DFT results

## Zn3FeSe4 [P-4m2], transition: Néel
PBE force theorem, mean field results
MFA Néel temperature from force-theorem J$_{ij}$: 565 K

## hexagonal FeGe [P6/mmm], transition: Néel
PBE force theorem, mean field results
MFA Néel temperature from force-theorem J$_{ij}$: 803 K

## K2MnCl5 [P4/mmm], transition: Néel
PBE force theorem, mean field results
MFA Néel temperature from force-theorem J$_{ij}$: 461 K